Task: estimate the r2SCAN+rVV10 result for BaRhS2 (Cmcm, no. 63).
Answer: unit cell volume 390.9 Å³ and number of formula units Z 4

Task: estimate the r2SCAN meta-GGA result for Y4AsP2 (R-3m, no. 166).
Answer: unit cell volume (hexagonal axes) 540.1 Å³, number of formula units Z 3 and volume per atom 25.72 Å³

Task: estimate the DFT (PBE) result for wurtzite-derived BeCN2.
Answer: unit cell volume (Z = 4) 99.68 Å³

Task: estimate the PET-OMat-S (machine-learned potential) result for Ag2CdSnSe4 (Fmm2).
Answer: unit cell volume (Z = 4) 925.9 Å³

Q: What does DFT (PBEsol) give for corundum-type Ti2O3?
A: The unit cell volume (hexagonal axes, 30 atoms) is 307.0 Å³ and the volume per atom is 10.23 Å³.

Q: What does r2SCAN meta-GGA give for Ru2AlSb (Fm-3m, no. 225)?
A: The unit cell volume (Z = 4) is 237.9 Å³ and the volume per atom is 14.87 Å³.

Task: estimate the r2SCAN meta-GGA result for Yb2NCl3 (P-1, no. 2).
Answer: unit cell volume 273.5 Å³ and number of atoms in the cell 12

Q: What does PET-OMAD-S (machine-learned potential) give for Nb2CN (R-3m)?
A: The unit cell volume (hexagonal axes) is 130.0 Å³ and the number of atoms in the cell is 12.